Calculated properties

DFT-r2SCAN run on Rb4U3SnO12 [Im-3m] finished: field gradient Vzz (Sn) = 0.00 ×10²¹ V/m²
DFT-r2SCAN run on B11 ZrAg [P4/nmm] finished: field gradient Vzz (Zr) = 5.08 ×10²¹ V/m², field gradient's asymmetry (Zr) = 0.00, quadrupole coupling size (Zr) = 21.6 MHz, highest NQR line (Zr) = 6.49 MHz, field gradient Vzz (Ag) = -4.11 ×10²¹ V/m², field gradient's asymmetry (Ag) = 0.00
r2SCAN+rVV10 run on Rb2Mn2USe6 [C2/m] finished: field gradient Vzz (Rb) = -6.96 ×10²¹ V/m², field gradient's asymmetry (Rb) = 0.18, quadrupole coupling size (Rb) = 22.5 MHz, highest NQR line (Rb) = 11.3 MHz, field gradient Vzz (Mn) = 0.40 ×10²¹ V/m², field gradient's asymmetry (Mn) = 0.87
DFT-r2SCAN run on CsNaSeO4 [P63] finished: field gradient Vzz (Cs) = -6.53 ×10²¹ V/m², field gradient's asymmetry (Cs) = 0.00, quadrupole coupling size (Cs) = 0.542 MHz, highest NQR line (Cs) = 0.116 MHz, field gradient Vzz (Na) = 0.51 ×10²¹ V/m², field gradient's asymmetry (Na) = 0.00